Compound, Symmetry, Functional, E above hull [meV per atom], Crystallographic density D_x [g/cm^3]
Ti2Fe4O9, "P-1, No. 2", r2SCAN+U, 18, 4.91
MnCs2O4, "Pnma, No. 62", r2SCAN+U, 0.0, 4.32